* Mg4TeSe3 (R3m): HSE06 hybrid DFT electronic part of the relative permittivity (ε_el) 4.44, n 2.11, birefringence Δn 0.006, sub-gap reflectivity R 0.127, electronic dipole polarizability 28.3 Å³ per formula unit